Computed values

r2SCAN+rVV10 with HSE06 band edges run on rhombohedral GeTe(11-20) deposited on polar orthorhombic ZrO2(110) finished: valence band offset (GeTe relative to ZrO2) = 4.00 eV, conduction band offset (GeTe relative to ZrO2) = -0.797 eV
DFT-r2SCAN run on ordered W0.75Mo0.25 (space group P4/mmm, tetragonal), Mo–W antisite pair, charge: 0 finished: energy cost of swapping two nearby atoms = 0.00 eV
r2SCAN+U run on RbVF4 (space group Cmmm) finished: antiferromagnetic transition temperature = 38 K, magnetic transition temperature (MFA) = 85 K, Weiss temperature θW = -90 K, energy width of the spin-wave spectrum = 22 meV, maximum magnon velocity v_max = 9.2 km/s, minimum magnon velocity v_min = 0.94 km/s
DFT-r2SCAN run on magnesium thioaluminate (space group Pnma, orthorhombic), evaluated at temperature T = 600 K finished: lattice thermal conductivity = 2.8 W/(m·K), lattice thermal conductivity κ_pure of isotopically pure material = 2.8 W/(m·K), lattice contribution to the thermal conductivity with 100 nm grains = 2.4 W/(m·K), lattice contribution to the thermal diffusivity = 1.4 mm²/s, ρc_v = 2.07 MJ/(m³ K), heat-capacity-weighted phonon–phonon linewidth in per cent of frequency = 3.2